First-principles data

formula	space group	theory	remark	result
amorphous Al66La22Y12 oxide	-	r2SCAN+rVV10	a learned potential made the glass	harmonic heat capacity (100 K) 0.201 J/(g K); harmonic heat capacity (150 K) 0.311 J/(g K); harmonic heat capacity (200 K) 0.402 J/(g K); harmonic heat capacity (250 K) 0.474 J/(g K); harmonic heat capacity (300 K) 0.529 J/(g K); harmonic heat capacity (400 K) 0.603 J/(g K)
V3NiS6	P-1, no. 2	r2SCAN	-	plasma frequency 1.20 eV; rms Fermi velocity 1.48 ×10⁵ m/s; resistivity times mean free path 53.7 ×10⁻¹⁶ Ω m²; lowest plasma frequency 0.98 eV; highest plasma frequency 1.55 eV; resistivity times mean free path along best axis 33.3 ×10⁻¹⁶ Ω m²